{"compound": "zinc indium aluminum sulfide ZnInAlS4", "space_group": "I-4", "method": "DFT-r2SCAN", "mean phonon frequency (Zn) [cm-1]": 144, "mean phonon frequency (In) [cm-1]": 126, "mean phonon frequency (Al) [cm-1]": 335, "mean phonon frequency (S) [cm-1]": 258}
{"compound": "K2IBr", "space_group": "R-3m", "method": "r²SCAN+rVV10", "mean phonon frequency (K) [cm-1]": 109, "mean phonon frequency (I) [cm-1]": 59, "mean phonon frequency (Br) [cm-1]": 74}